{"compound": "ordered In0.5Al0.5P", "space_group": "P-4m2", "method": "r²SCAN with spin-orbit coupling", "valence-band-edge spin splitting calculated with r²SCAN [meV]": 0.000, "r²SCAN linear spin-splitting constant α_VBM [eV Å]": 0.02, "Rashba-like share of the spin pattern at the top of the valence band (r2SCAN meta-GGA) [%]": 0.00, "spin splitting at the bottom of the conduction band with the r2SCAN meta-GGA [meV]": 0.000}